Simulation summary

crystal & space group & case & method & remark & calculated band gap E$_{g}$ [eV] & experimental value \\
\hline
Sn$_{5}$STe$_{4}$ & C2/m, #12 & - & r2SCAN meta-GGA & doubtful: the gap is so narrow that the bands may be crossed or inverted & 0.0 & - \\
Li2Sn(OH)6 & P21/c & - & HSE06 hybrid DFT & - & 6.0 & - \\
Cs$_{2}$LiIrO$_{6}$ & Fm$\bar{3}$m, #225 & - & PBEsol0 & - & 2.1 & - \\
HfZr$_{2}$S$_{2}$Se$_{4}$ & P3m1, #156 & (0001) biaxial strain, ε = +1.5% & HSE06+D3(BJ) & - & 0.9 & - \\
TlCuCd$_{3}$Zn$_{7}$Co$_{2}$S$_{13}$ & Cm, #8 & - & HSE06 hybrid DFT & - & 0.9 & - \\
Na$_{3}$PuTi$_{2}$S$_{6}$ & C2/m, #12 & - & HSE06 hybrid DFT & - & 1.0 & - \\
(100) ScNi$_{2}$B$_{2}$C surface & I4/mmm, #139 & 10.0 Å thick film & vdW-DF3-opt2 & - & 0.0 & bulk ScNi2B2C (I4/mmm): band gap 0 eV (a metal, no gap) \\
CIN & R3m & - & HISS+SOC & - & 6.0 & - \\